Computed values

Calculations on I2 S2 Sn3 (space group C2/m) with r²SCAN+rVV10 yield a unit-cell volume of 462.5 Å³, a number of formula units Z of 2 and a volume per atom of 33.04 Å³.

Calculations on intermetallic Ta2Ir2Zn (space group P4/mbm) with MACE-MPA-0 (machine-learned potential) yield a unit cell volume (10 atoms) of 170.0 Å³.

Calculations on Li5HF4 (space group R-3m) with r2SCAN meta-GGA yield a unit cell volume (hexagonal axes) of 239.4 Å³ and a number of atoms in the cell of 30.

With SevenNet-l3i5+D3(BJ) (machine-learned potential), we obtain for thionyl dichloride (SOCl2) (space group P2_1/m) a unit cell volume of 195.4 Å³ and a number of formula units Z of 2.